First-principles data

pyrite-type RhSe2 by r2SCAN-L → spin magnetic moment μS on the rhodium atom 0.00 μ_B